With r²SCAN+rVV10, we obtain for orthorhombic Bi3Sn3La2 (Pmmm, orthorhombic) an elastic constant (C11) of 78.0 GPa, an elastic constant (C12) of 54.2 GPa, an elastic constant (C13) of 51.4 GPa, an elastic constant (C22) of 72.5 GPa, an elastic constant (C23) of 48.8 GPa and an elastic constant (C33) of 69.2 GPa.
With LDA, we obtain for ScBrI2 (C2/m) a lowest optical phonon at the zone centre (negative if imaginary) of 41.92 cm⁻¹.
With r²SCAN, we obtain for hexagonal NbNi2Sb (P63/mmc, hexagonal) a resistivity times mean free path along worst axis of 57.9 ×10⁻¹⁶ Ω m².
With r²SCAN, we obtain for tetragonal Co2HfSi2 (I4/mmm, tetragonal) a resistivity times mean free path along worst axis of 17.2 ×10⁻¹⁶ Ω m².
Calculations on orthorhombic RuTiSr4O8 (Cmmm, orthorhombic) with r²SCAN yield an elastic constant (C44) of 51.7 GPa, an elastic constant (C55) of 93.6 GPa and an elastic constant (C66) of 51.8 GPa.
With r²SCAN, we obtain for tetragonal AlIn5Ca (P4/mmm, tetragonal) an elastic constant (C11) of 68.1 GPa, an elastic constant (C12) of 26.8 GPa, an elastic constant (C13) of 36.8 GPa, an elastic constant (C33) of 64.9 GPa, an elastic constant (C44) of 16.5 GPa and an elastic constant (C66) of 13.1 GPa.
With r²SCAN, we obtain for K2PtO2 (Immm) a net moment of 0.00 μB per atom.
Calculations on LaN (Pmmn) with r²SCAN yield a quadrupole coupling size (N) of 0.112 MHz and a highest NQR line (N) of 0.094 MHz.
With r²SCAN, we obtain for hexagonal Ag2Pd3Ba (P6/mmm, hexagonal) a reflectance (450 nm) of 51 %, a reflectance (550 nm) of 54 %, a reflectance (633 nm) of 57 % and a reflectance (650 nm) of 56 %.
Calculations on the (01-15) face of rhombohedral CsNO3 (caesium nitrate) (R3m, rhombohedral) with r²SCAN+rVV10 yield a surface energy of 0.20 J/m².
With PET-OMat-S (machine-learned potential), we obtain for Sr2AgMg (P21/m) an energy of formation of -0.17 eV per atom.
With r²SCAN+rVV10, we obtain for C6H14Ge3N2O6 (P21212) an exfoliation energy of 12.0 meV/Å², an exfoliation energy of 8 meV/atom, a layer ionisation energy of 4.76 eV and a layer electron affinity of 0.43 eV.